CoGa3 [P42/mnm, tetragonal] | the RPA on a reaction (on r2SCAN's orbitals) | energy released on reaction with solid S (RPA) 1.39 eV per S atom
Mo(110) on Hf-terminated orthorhombic perovskite-structured SrHfO3(010) | r2SCAN+rVV10 with HSE06 band edges | barrier height Φ_Bn 1.91 eV
Hg2Zn3Se2Te3 [R3m], (11-20) surface, 8.6 Å film | HISS | surface ionization energy 6.1 eV
Ag2BaSe4Si [I-42m, tetragonal] | r2SCAN + SOC (remark: The undoped crystal's own electrons and holes change the coefficient by 10 μV/K or more up to 10¹⁸ per cm³ at 900 K, and the second set's often at heavier doping and lower temperature too. Those values hang on the gap, and on giving electrons and holes the same relaxation time. r2SCAN usually makes a gap too narrow. HSE06 gives these bands a gap of 1.21 eV) | Seebeck coefficient S_a of the undoped material at 600 K -259 μV K⁻¹ | Seebeck coefficient S_a of the undoped material at 900 K -189 μV K⁻¹ | S_c (undoped, 600 K) -269 μV K⁻¹ | S_c (undoped, 900 K) -187 μV K⁻¹
Br2CHoY [P3m1, trigonal] | r2SCAN+rVV10 (remark: 4f levels left out) | E above hull 1 meV atom⁻¹ | ρ 6.04 g/cm^3
C12H8Ag3N3O7 [P-1] | r2SCAN+rVV10 | effective mass of holes at 15° to the ac-plane normal 7.3 m_e | effective hole mass 20° away from the [101] direction 19 m_e | effective hole mass 3° away from the [10−1] direction 25 m_e
Ba2Cu2Ga [Immm, orthorhombic] | r²SCAN | hyperbolic bandwidth 0.00 eV | mean interband ε″ (800–2500 nm) 29
F6SrZr [Cmme, orthorhombic], S-on-F substitution (SF), 8m site (0, 0.08, 0.15), most favorable growth conditions for the defect | r2SCAN with HSE06 band edges (remark: further charges may be stable) | formation energy in the +3 charge state with the Fermi level at the valence band maximum -7.93 eV | formation energy in the +2 charge state with the Fermi level at the valence band maximum -4.17 eV | formation energy in the +1 charge state with the Fermi level at the valence band maximum -1.19 eV | formation energy in the 0 charge state with the Fermi level at the valence band maximum 2.90 eV | formation energy in the -1 charge state with the Fermi level at the valence band maximum 7.20 eV
Mg4N6NbTa [Cm, monoclinic], at 10 gigapascals | r²SCAN | longest Nb–X distance (X = first-shell neighbor) 2.140 Å | volumetric strain -12.23 %
Cu4Ge4Nd3(001) surface [Immm, orthorhombic], NdGe2 termination above Nd | r²SCAN | electron work function 4.0 eV
Cl6Ga2I2Mn [C2/m, monoclinic] | r2SCAN+U+rVV10 | Mn spin moment magnitude (with SOC) 4.51 μB | total spin magnetic moment with spin-orbit coupling 5.00 μB per formula unit
Ni3PtSc4 [R-3m, rhombohedral] | r²SCAN | D(E_F) 0.67 per eV per atom
AgPbMnBr6 [P312] | HSE | computed bandgap 0.0 eV
Ag2S3Si [Cc, monoclinic], uniaxial strain ∥ [010]: -3% | r²SCAN | computed direct gap E_g,dir 1.839 eV
AlAu2GaSe4 [I-4, tetragonal] | r2SCAN+rVV10 | ∂E_g/∂p 50.2 meV/GPa | computed change in band gap per unit volumetric strain -3.54 eV | computed hydrostatic deformation potential of the lowest direct gap (dE/d ln V) -3.54 eV | bulk modulus −V(∂P/∂V) 70.5 GPa
Pt3Pu2Si5 [Ibam, orthorhombic] | r²SCAN | average volume per atom 17 Å³ per atom
Ir2MgSn2 [P-3m1, trigonal] | GGA-PBEsol | incompressibility 139 GPa
Mg3V2O8 [Cmce] | r²SCAN | total (electronic + ionic) dielectric constant 9; vs lab value: static permittivity 7.9 (ceramic, microwave frequency, sintered at 950 C)
Co16Si7Ta6 G phase | r²SCAN | ΔE_f -0.5 eV/atom
Ag2GeTe4Zn [I-4, tetragonal] | r2SCAN+rVV10 | averaged Ag self-IFC 54 N/m | averaged Zn self-IFC 85 N/m | averaged Ge self-IFC 155 N/m | averaged Te self-IFC 116 N/m
GeMoRu2 [P4/mmm, tetragonal] | r²SCAN | Ge 4p orbital occupancy per atom 2.6 | Ge 4p-band center vs. E_F (occupied states) -4.98 eV
YbPO4 [I41/amd], (100) surface, ending in O over YbPO2 | r²SCAN | out-of-plane displacement of outer oxygen atoms (positive away from the slab centre) -0.01 Å
DyCrB4 [Pbam] | r²SCAN | single-crystal elastic constant C44 216 GPa | single-crystal elastic constant C55 214 GPa | single-crystal elastic constant C66 237 GPa
RbYTe4 [P4/nbm] | r2SCAN+rVV10 | Rb 4p orbital occupancy per atom 6.0 | rubidium 4p band centre (filled states only, valence band top at zero) -11.96 eV | Y 4d orbital occupancy per atom 1.9 | Te 5s orbital occupancy per atom 1.8 | tellurium 5s band centre (filled states only, valence band top at zero) -11.49 eV | Te 5p orbital occupancy per atom 4.4
CoFe3Sc2(210) surface [P4332, cubic] | r²SCAN | surface formation energy 2.3 J m⁻²
MgCdZn2S4 [I-42m], +1.5% uniaxial strain along [110], other dimensions held | DD-PBE0 | computed bandgap 3.4 eV
CoGa5Ti [I4/mmm, tetragonal] | r²SCAN | ΔE_f -0.3 eV/atom
O7Si2SrZr [P21/c, monoclinic] | r²SCAN | single-crystal elastic constant C44 93.8 GPa | single-crystal elastic constant C55 41.1 GPa | single-crystal elastic constant C66 54.5 GPa | single-crystal elastic constant C15 -10.1 GPa | single-crystal elastic constant C25 -4.9 GPa | single-crystal elastic constant C35 2.9 GPa
BiLiO6Sc2 [R3, rhombohedral], R3 site ordering, fraction of unlike pairs = 12% | r2SCAN+D3(BJ) | average volume per atom 12 Å³ per atom
Ga2Se3TeZn [P1, triclinic] | GGA-PBEsol | polycrystalline shear wave velocity 2.126 km s⁻¹ | Debye characteristic temperature from elastic data 240.0 K
TlGd(PO4)2 [I-4m2] | r²SCAN | E above hull 26 meV atom⁻¹ | atomization energy per atom 5.45 eV/atom | ρ 6.24 g/cm^3 | ΔE_f with SOC -2.467 eV/atom
Bi2Cs2HgK2 [R-3m, rhombohedral] | r2SCAN+rVV10 | computed bandgap 0.7 eV